Crystal; Symmetry; Case; Theory; Result
D023 TiAl3; I4/mmm; (114) surface, ending in TiAl3 over TiAl3; DFT (r2SCAN); displacement of surface titanium atoms away from the middle of the slab -0.11 Å
Na3LiP2O7; C2221; (110) surface, ending in Na over O (out of LiO), Li (out of LiO), O and NaPO; DFT (r2SCAN); displacement of surface sodium atoms away from the middle of the slab -0.53 Å
CaGa; Cmcm; (110) face, top layer Ca, then Ga; DFT (r2SCAN); displacement of surface calcium atoms away from the middle of the slab -0.07 Å
TiTe5; Cmcm; (021) surface, ending in half a plane of Te over half a plane of Te and Te; r²SCAN+rVV10; displacement of surface tellurium atoms away from the middle of the slab -0.24 Å